DFT results

We ran r²SCAN on LaY4Ag5 (P4/mmm) and found that its field gradient Vzz (La) is -8.27 ×10²¹ V/m², its field gradient's asymmetry (La) is 0.00, its quadrupole coupling size (La) is 41.2 MHz and its highest NQR line (La) is 8.83 MHz.
When FrVBr3 (P63/mmc) is calculated with r²SCAN + spin-orbit coupling, the magnetic anisotropy constant is -0.091 MJ/m³ and the magnetic anisotropy energy is -0.090 meV per magnetic atom.
We ran HSE06 on NaNpVCl6 (P-31c) and found that its calculated least direct gap is 3.80 eV.
We ran r²SCAN on HfPd6Bi (P4/mmm) and found that its mean Bader basin volume (Hf) is 12.3 Å³, its mean Bader basin volume (Pd) is 16.8 Å³ and its mean Bader basin volume (Bi) is 19.2 Å³.